Crystal	Space group	Theory	Result
NbRh₃Ga₂	#123	DFT (r2SCAN)	ω_p (E ∥ a) 5.4 eV; plasma frequency ω_p along c 5.1 eV
ScRhIrSi₂	#119	PBEsol with spin–orbit coupling	ω_p 4.4 eV; root-mean-square Fermi velocity 0.51 ×10⁶ m/s; logarithmic average phonon frequency ω_log 20 meV; α²F(ω)/ω-weighted RMS phonon energy 27 meV; Eliashberg function moment 2∫ω α²F(ω) dω 240 meV²; energy below which phonons contribute 50% of the EPC constant λ 18 meV